Computed values

ScCu7O12 (Im-3), +3% biaxial strain in the (110) plane by PBEsol -> volume 10 Å³ per atom
amorphous Zr₀.₈₈Ti₀.₁₂O₂ by r2SCAN (remark: a learned potential made the glass) -> static dielectric constant 24.279
AgBaMgPd (R3m, #160) by r2SCAN -> permittivity at 633 nm (ε1) -6.3, permittivity at 633 nm (ε2) 6.8
HgS₂Zn (Cm, #8), p-type conduction by HSE06+SOC -> highest power factor over relaxation time (300 K) 9.6 ×10¹⁰ W/(m K² s), highest power factor over relaxation time (600 K) 30 ×10¹⁰ W/(m K² s), highest power factor over relaxation time (900 K) 52 ×10¹⁰ W/(m K² s)
Na₄PuSe₈Y₃ (R-3m, #166) by r²SCAN+rVV10 -> energy above hull 1 meV/atom, cohesive energy 4.62 eV/atom, density 5.03 g/cm³, formation energy with spin-orbit coupling -1.930 eV/atom
KNiScS3 (P21/m) by r2SCAN -> hole mass (along b) 0.81 m_e, hole mass (along [101]) 2.4 m_e
STeW, ultrathin sheet, 2L, parallel, top-layer S over bottom-layer W by r²SCAN+D3(BJ) -> binding energy of the two layers 0.455 J/m²
PSScSe₃ (P-1, #2), interstitial Sc by r²SCAN+rVV10 with HSE06 band edges -> emission width at 300 K (electron capture at charge +2) 0.29 eV
CoSi₂ on an InP(110) substrate by r²SCAN with HSE06 band edges (remark: this method failed a lab check: a barrier's change between two contacts on one III–V crystal; this method failed a lab check: a barrier's change between two nitrides or other such compounds on Si or Ge) -> electron barrier 0.432 eV, hole barrier 0.904 eV
CdO₄Zn₃ (R3m, #160), -2.4% equibiaxial strain in (11-20) by HSE06 -> lowest optical phonon at the zone centre (negative if imaginary) 42.09 cm⁻¹
Np3CmO8 (P-1) by r²SCAN+U -> net moment 15 μB per formula unit, magnetisation 1.09 T
F₁₃Hf₂Na₅ (C2/m, #12) by r2SCAN -> elastic constant (C44) 17.6 GPa, elastic constant (C55) 29.9 GPa, elastic constant (C66) 16.5 GPa, elastic constant (C15) 5.9 GPa, elastic constant (C25) 1.4 GPa, elastic constant (C35) 0.6 GPa